C15 ZrFe₂ by r²SCAN+D3 → unit-cell volume 352.3 Å³, number of atoms in the cell 24
Cl6 Cr1 Cs1 Sr1 (P312, #149) by r²SCAN+U+rVV10 → cell volume 305.5 Å³, number of atoms in the cell 9
Ge2RuO6 (P-31m) by DFT (r2SCAN) → conventional cell volume 87.12 Å³, number of formula units Z 1
Pt3STeSe4 (P1) by SCAN+rVV10 → cell volume V (Z = 1) 193.0 Å³
K2TeSe3 (Cc) by MACE-MPA-0 (machine-learned potential) → volume of the conventional unit cell 875.8 Å³, number of formula units Z 4, volume per atom 36.49 Å³
As1 Co4 Mg2 P3 (Amm2, #38) by DFT (r2SCAN) → unit cell volume 261.3 Å³, number of formula units Z 2, volume per atom 13.06 Å³
Pt1 S1 Se1 (P-3m1, #164) by r²SCAN+D3(BJ) → conventional cell volume 119.2 Å³, number of formula units Z 2, volume per atom 19.86 Å³
Al2 Ga3 P3 Sb2 (R3m, #160) by PET-OMAD-S (machine-learned potential) → unit-cell volume (hexagonal axes) 701.4 Å³, number of formula units Z 3